First-principles data

[DFT-r2SCAN] Sc4RhIr2Ga [R-3m]: mean Bader atomic volume of scandium = 10.1 Å3, mean Bader atomic volume of rhodium = 22.0 Å3, mean Bader atomic volume of iridium = 27.1 Å3, mean Bader atomic volume of gallium = 19.8 Å3
[DFT-r2SCAN] Pd2Au2Zn3 [C2/m]: mean Bader atomic volume of palladium = 17.3 Å3, mean Bader atomic volume of gold = 21.3 Å3, mean Bader atomic volume of zinc = 11.5 Å3
[DFT-r2SCAN] ZrNi2In5 [I4/mmm, no. 139]: mean Bader atomic volume of zirconium = 17.6 Å3, mean Bader atomic volume of nickel = 14.2 Å3, mean Bader atomic volume of indium = 20.7 Å3
[r2SCAN+rVV10] Sr8SnBi5 [I-4, no. 82]: mean Bader atomic volume of strontium = 22.2 Å3, mean Bader atomic volume of tin = 55.6 Å3, mean Bader atomic volume of bismuth = 56.9 Å3